Computed values

CrCo2Ni6 (space group Fmmm)
functional: r²SCAN
local magnetic moment on Cr: -2.62 Bohr magnetons
local magnetic moment on Co: 1.90 Bohr magnetons

Rb2ThPaTe4 (space group P2/m, No. 10)
functional: r2SCAN+rVV10
magnetization M: 0.00 μ_B/atom

Zr2CoGe (space group P21/m), (010) surface, 11.2 Å film
functional: HSE06
vacuum work function: 3.72 eV

LaSc2InN4 (space group P4/mmm, No. 123)
functional: PBEsol
mean atomic volume: 13.6 Å³/atom

Tm5Pb2Ge2 (space group Cmce, No. 64)
functional: r²SCAN
formation enthalpy: -0.84 eV/atom

C6H8KN5O2 (space group C2/c), (10-1) surface, ending in half a plane of K over 2 H
functional: r2SCAN+rVV10
empty surface state depth below EC: 0.26 eV
mean in-plane tensile surface stress: 0.0 N/m

Zr2TaBi (space group P4/mmm)
functional: PET-MAD-S 1.6 (machine-learned potential)
formation enthalpy: -0.19 eV/atom

Bi4Si3O12(110)/ferroelectric orthorhombic ZrO2(110) interface
functional: r2SCAN+rVV10 with HSE06 band edges
hole barrier from Bi4Si3O12 into ZrO2: 1.45 eV

BP (space group R3m, No. 160), H interstitial defect (H_i)
functional: r2SCAN, against HSE06's band edges
donor energy level below the bottom of the conduction band: 1.04 eV
acceptor transition level relative to the valence band maximum: 1.03 eV
depth of the defect's deepest level from the nearer band edge: 1.03 eV
E_f(H_i⁺, EF = E_VBM): 2.38 eV

cubic Ca2Ge, N dopant on a Ge site (NGe), at the allowed chemical potentials that minimize its formation energy
functional: r2SCAN with HSE06 band edges
energy of formation for net charge +1 with the electron chemical potential at the VBM: 1.35 eV
energy of formation for net charge 0 with the electron chemical potential at the VBM: 2.36 eV

AlTi3Si3O12N (space group R3, No. 146)
functional: r2SCAN, of the electrons alone, at long wavelengths
optical anisotropy Δn: 0.123
refractive index (RI): 2.038

AlGa3S4F4 (space group P3m1, No. 156)
functional: HSE06+D3(BJ)
minimum optical phonon frequency ω_min at the Γ point (imaginary modes negative): 73.23 1/cm

Pt5InP (space group P4/mmm), (001) surface, ending in half a plane of P over 2 Pt
functional: r²SCAN
surface energy per unit area: 1.40 J m-2

KLi2PS4 (space group I-42m)
functional: HSE06
theoretical minimum vertical gap between the valence and conduction bands: 3.53 eV
theoretical band gap including spin-orbit coupling: 3.52 eV

Zr3NiIr2ZnIn2 (space group Amm2, No. 38)
functional: r²SCAN
total DOS at the Fermi energy calculated with SOC: 0.65 per eV per atom

Rb5AgP2 (space group P63/mmc, No. 194)
functional: r2SCAN+rVV10
energy above the ground-state hull: 0.0 meV atom⁻¹
cohesive energy Ec: 2.16 eV/atom
mass density: 3.45 g/cc